DFT results

- RuIr2Ga3 (Cmmm): r2SCAN colour parameter L* 71, CIELAB a* 1, color parameter b* -1, C* (CIELAB color) 1
- zero-dimensional perovskite Cs4SnBr6: r2SCAN+rVV10 splitting of the top two valence bands 0.00 eV
- CuSn2SeS3 (R-3m): r2SCAN maximum ρλ over the transport axes 29.9 ×10⁻¹⁶ Ω m²
- K2PdP2 (Cmcm), electrons: r2SCAN + spin-orbit coupling (remark: The undoped crystal's own electrons and holes change the coefficient by 10 μV/K or more up to 10¹⁹ per cm³ at 900 K, and the second set's often at heavier doping and lower temperature too. Those values hang on the gap, and on giving electrons and holes the same relaxation time. r2SCAN usually makes a gap too narrow. HSE06 gives these bands a gap of 1.77 eV) thermopower at 900 K for a doping level of 1e+18 cm⁻³ -57 uV/K, thermopower at 900 K for a doping level of 1e+19 cm⁻³ -580 uV/K, thermopower at 900 K for a doping level of 1e+20 cm⁻³ -412 uV/K, thermopower at 900 K for a doping level of 1e+21 cm⁻³ -216 uV/K